Simulation summary

## B2 ZrRu [Pm-3m]
r²SCAN results
unit cell volume: 34.62 Å³
number of atoms in the cell: 2

## cubic Zn4Se3O [P-43m]
GGA-PBEsol results
unit cell volume (Z = 1): 154.6 Å³
volume per atom: 19.33 Å³

## In3GaPSb3 [R3m]
r²SCAN results
unit cell volume (hexagonal axes): 748.3 Å³
number of atoms in the cell: 24

## orthorhombic Zr3InB4 [Pmmm]
OFR2 results
unit cell volume (Z = 1): 104.0 Å³

## Ta2WMoN4 [P3m1]
GGA-PBEsol results
unit cell volume (8 atoms): 81.92 Å³

## orthorhombic Sc3PtC [Imma]
r²SCAN results
unit cell volume (20 atoms): 348.2 Å³

## chalcopyrite zinc tin diarsenide
HSE results
unit cell volume: 408.3 Å³
number of atoms in the cell: 16
volume per atom: 25.52 Å³

## orthorhombic NaAuIn3Pb [Pmma]
r²SCAN results
unit cell volume: 312.1 Å³
number of atoms in the cell: 12

## monoclinic ZrTiSn2S2Se6 [Cm]
PET-MAD-S 1.6+D3(BJ) (machine-learned potential) results
unit cell volume: 581.8 Å³
number of formula units Z: 2

## trigonal Hf3S3Se2Te [P3m1]
r2SCAN+D3(BJ)-ATM results
unit cell volume (Z = 1): 223.6 Å³

## rhombohedral Sn2Si2Ge [R3m]
r²SCAN results
unit cell volume (hexagonal axes): 788.9 Å³
number of atoms in the cell: 30

## Sr2RhFeSi2 [P-4m2]
SevenNet-0 (machine-learned potential) results
remark: doubtful: it relaxed to a cell whose proportions differ from the given one's by over 8%
unit cell volume: 134.7 Å³
number of atoms in the cell: 6
volume per atom: 22.44 Å³

## monoclinic ZrSe2I2 [C2/m]
HSE06+D3(BJ) results
unit cell volume (Z = 4): 604.8 Å³

## triclinic CsTaOBrF3 [P1]
r2SCAN+D3(BJ) results
unit cell volume (Z = 1): 159.7 Å³
volume per atom: 22.81 Å³

## tetragonal TiWN2 [P4/mmm]
GGA-PBE results
unit cell volume (Z = 1): 39.69 Å³

## monoclinic Cd3PbSnSe2Te3 [C2]
r²SCAN results
unit cell volume: 1127 Å³
number of atoms in the cell: 40
volume per atom: 28.17 Å³